Computed values

Ca2RhSnGe [C2/m] by DFT (r2SCAN) → reflectance at 450 nm 46 %, reflectance at 550 nm 44 %, reflectance at 633 nm 42 %, reflectance at 650 nm 42 %
TiAu2 [I4/mmm] by AM05 → formation energy per atom -0.47 eV/atom
ABBF [R3, #146] by r²SCAN+rVV10 → average on-site IFC (N) 1072 N/m, average on-site IFC (H) 270 N/m, average on-site IFC (Be) 292 N/m, average on-site IFC (B) 682 N/m, average on-site IFC (O) 421 N/m, average on-site IFC (F) 133 N/m
AgIn2PSe2 [I-4m2, #119] by r²SCAN+rVV10 and r²SCAN → position of the strongest infrared absorption band 313 1/cm, IIR of the strongest band 498 km/mol, total infrared intensity 1325 km/mol, highest infrared-active longitudinal optical mode frequency 329 1/cm
thallium tantalum selenide [I-43m, #217], hole transport by r²SCAN with spin–orbit coupling → peak relaxation-time-normalized power factor at 300 K 30 ×10¹⁰ W/(m K² s), peak relaxation-time-normalized power factor at 600 K 51 ×10¹⁰ W/(m K² s), peak relaxation-time-normalized power factor at 900 K 63 ×10¹⁰ W/(m K² s)
ZrNb5C6 [C2/m, #12] by DFT (r2SCAN) → calculated energy gap 0.00 eV
Zr2FeRh [P4/mmm, #123] by MACE-MPA-0 (machine-learned potential) (remark: without LO-TO splitting) → highest phonon wavenumber at q = 0 (without LO–TO splitting) 217 1/cm
Fd-3m TiW(100) [bcc (100)] on I4/mcm Hf2Si(001) by r²SCAN+rVV10 → work of separation per unit area 4.49 J m-2, smallest cross-interface atomic separation 2.61 angstrom, junction contact potential -1.12 eV
delafossite AgFeO2 [R-3m], (11-20) surface, ending in AgFeO2 over AgFeO2 by r²SCAN+U → Fe magnetic moment (topmost sites, within atomic spheres) 3.70 μ_B
Ca2BiO4 [Fd-3m, #227], (111) surface plane, top layer half a plane of Ca, then Bi by DFT (r2SCAN) → surface formation energy 0.85 J m-2
beta-BiB3O6 [P21/c] by DFT (r2SCAN) → density-of-states mass of conduction electrons 7.9 m_e, effective conduction band density of states (300 K) 5.6e+20 cm^-3, E_CB2 − E_CB1 0.00 eV, hole eff. mass 1.6 m_e, hole DOS mass mdh 3.1 m_e, effective valence band density of states (300 K) 1.4e+20 cm^-3
Ba2Cd3Bi4 [Cmce, #64] by r²SCAN+rVV10 → Bader volume averaged over Ba sites 28.8 Å3, Bader volume averaged over Cd sites 24.1 Å3, Bader volume averaged over Bi sites 38.4 Å3
RbEuIrH6 [F-43m] by DFT (r2SCAN) → calculated smallest direct gap 0.64 eV, bandgap calculated with spin–orbit coupling (SOC) 0.36 eV
Mg4TiN4 [Cmcm, #63], (101) surface plane by DFT (r2SCAN) → surface formation energy 1.68 J m-2
Zr2Ti2Ru3N7 [R3m, #160] by PET-OMat-S (machine-learned potential) → mean atomic volume 10.4 A^3/atom
BaLa3Y2ScHfO12 [P1, #1] by DFT (r2SCAN) → formation energy per atom -3.73 eV/atom